First-principles data

When tetragonal Y2MgPd4Ge3 [No. 115] is calculated with r²SCAN, the avg. Bader vol. (Y) is 16.2 Å^3, the avg. Bader vol. (Mg) is 5.9 Å^3, the avg. Bader vol. (Pd) is 22.5 Å^3 and the avg. Bader vol. (Ge) is 19.0 Å^3.
When Ba2Pd4Zn3Ga [P-4m2] is calculated with r²SCAN, the avg. Bader vol. (Ba) is 25.1 Å^3, the avg. Bader vol. (Pd) is 23.4 Å^3, the avg. Bader vol. (Zn) is 16.3 Å^3 and the avg. Bader vol. (Ga) is 17.6 Å^3.
When Ca3CuAg3 [C2/m] is calculated with r²SCAN, the avg. Bader vol. (Ca) is 15.7 Å^3, the avg. Bader vol. (Cu) is 21.6 Å^3 and the avg. Bader vol. (Ag) is 33.7 Å^3.
We ran r²SCAN+rVV10 on monoclinic C16H12FeN8 [No. 15] and found that its avg. Bader vol. (Fe) is 7.8 Å^3, its avg. Bader vol. (C) is 9.9 Å^3, its avg. Bader vol. (N) is 15.8 Å^3 and its avg. Bader vol. (H) is 6.3 Å^3.
We ran r²SCAN on triclinic Ag2Au5Ge2 [No. 2] and found that its avg. Bader vol. (Ag) is 17.4 Å^3, its avg. Bader vol. (Au) is 19.5 Å^3 and its avg. Bader vol. (Ge) is 15.8 Å^3.
When Hf2Ir6B [Fm-3m] is calculated with r²SCAN, the avg. Bader vol. (Hf) is 11.3 Å^3, the avg. Bader vol. (Ir) is 17.1 Å^3 and the avg. Bader vol. (B) is 5.0 Å^3.
We ran r²SCAN on orthorhombic Y2HfO5 [No. 62] and found that its avg. Bader vol. (Y) is 12.8 Å^3, its avg. Bader vol. (Hf) is 10.2 Å^3 and its avg. Bader vol. (O) is 14.8 Å^3.
We ran r²SCAN+U on double perovskite Ba2CoWO6 and found that its avg. Bader vol. (Ba) is 21.1 Å^3, its avg. Bader vol. (Co) is 9.2 Å^3, its avg. Bader vol. (W) is 8.4 Å^3 and its avg. Bader vol. (O) is 12.4 Å^3.
We ran r²SCAN on rhombohedral ordered Zr0.5Ti0.5Ni [No. 166] and found that its avg. Bader vol. (Zr) is 14.6 Å^3, its avg. Bader vol. (Ti) is 10.8 Å^3 and its avg. Bader vol. (Ni) is 18.0 Å^3.
When tetragonal Rh2Pt6Zn [No. 136] is calculated with r²SCAN, the avg. Bader vol. (Rh) is 13.7 Å^3, the avg. Bader vol. (Pt) is 15.9 Å^3 and the avg. Bader vol. (Zn) is 9.6 Å^3.
We ran r²SCAN+U on trigonal KPuSnF6 [No. 143] and found that its avg. Bader vol. (K) is 18.5 Å^3, its avg. Bader vol. (Pu) is 17.3 Å^3, its avg. Bader vol. (Sn) is 18.9 Å^3 and its avg. Bader vol. (F) is 14.0 Å^3.
We ran r²SCAN+U on monoclinic V2OF5 [No. 5] and found that its avg. Bader vol. (V) is 7.3 Å^3, its avg. Bader vol. (O) is 15.0 Å^3 and its avg. Bader vol. (F) is 14.0 Å^3.
When tetragonal Zr5MnRu4 [No. 123] is calculated with r²SCAN, the avg. Bader vol. (Zr) is 13.8 Å^3, the avg. Bader vol. (Mn) is 19.4 Å^3 and the avg. Bader vol. (Ru) is 21.8 Å^3.
When Ta3PdCu [I4mm] is calculated with r²SCAN, the avg. Bader vol. (Ta) is 16.4 Å^3, the avg. Bader vol. (Pd) is 17.9 Å^3 and the avg. Bader vol. (Cu) is 13.5 Å^3.
When tetragonal Y2Co14B [No. 136] is calculated with r²SCAN, the avg. Bader vol. (Y) is 14.6 Å^3, the avg. Bader vol. (Co) is 12.4 Å^3 and the avg. Bader vol. (B) is 8.5 Å^3.
We ran r²SCAN+rVV10 on trigonal CsCaTmCl6 [No. 149] and found that its avg. Bader vol. (Cs) is 39.6 Å^3, its avg. Bader vol. (Ca) is 13.1 Å^3, its avg. Bader vol. (Tm) is 13.8 Å^3 and its avg. Bader vol. (Cl) is 35.6 Å^3.